Computed values

Crystal, Space group, Method, Result
GdBiFe₂O₆, "Pm, no. 6", r²SCAN, cell volume (Z = 1) 122.5 Å³
La₄Y₃AlO₁₂, "P-1, no. 2", PBEsol, unit-cell volume (20 atoms) 280.0 Å³
Ni₂GeSi, "P2₁/m, no. 11", LDA, unit cell volume 97.22 Å³; number of formula units Z 2
BaSnIr₂O₆, "Cmcm, no. 63", HSE06, cell volume V 624.8 Å³; number of atoms in the cell 40
RuNi2Al3, P4/mmm, PET-OMat-S (machine-learned potential), unit-cell volume (Z = 1) 75.59 Å³
Y₂CoVN₄, "C2/m, no. 12", r²SCAN, volume of the unit cell (Z = 4) 375.7 Å³
Al4BNAs4, R3m, r²SCAN, "cell volume (hexagonal axes, Z = 3) 549.7 Å³; volume per atom 18.32 Å³"
Li₁₂SbAs₃, "Pm-3m, no. 221", PBEsol, volume of the conventional unit cell 237.0 Å³; number of formula units Z 1
Pd₃Ni₃CuAu₂In₃, "P-1, no. 2", HSE06, conventional cell volume (12 atoms) 182.2 Å³; volume per atom 15.18 Å³
Ti2MoCu, P4/mmm, MS1, unit cell volume (4 atoms) 60.29 Å³
NbZnAl, "Imma, no. 74", r²SCAN, conventional cell volume 181.9 Å³; number of atoms in the cell 12
Cu₂CSe₃, "Cmc2₁, no. 36", r2SCAN+rVV10, cell volume V 1752 Å³; number of formula units Z 16
YNiSb, "P6₃/mmc, no. 194", TPSS, volume of the unit cell (6 atoms) 124.7 Å³
Na₃VS₂Se₂, "Cmm2, no. 35", r²SCAN, volume of the conventional unit cell 662.7 Å³; number of formula units Z 2
SrCr₂C₂, "I4/mmm, no. 139", HSE06, unit cell volume 147.9 Å³; number of atoms in the cell 10
In₄BiSe₃, "I4/mmm, no. 139", r²SCAN, unit cell volume (Z = 2) 425.0 Å³; volume per atom 26.56 Å³